First-principles data

At the r2SCAN+DMFT on the frontier bands at 600 K, paramagnetic level, ZnMo2O4 (Fd-3m) shows a theoretical paramagnetic-state energy gap from dynamical mean-field theory applied to the frontier bands of 1.77 eV and a long-lived local moment from DMFT on the frontier bands of 2.9 Bohr magnetons.